Calculations on LuCu5 (F-43m) with r2SCAN yield a bulk elastic modulus of 129 GPa.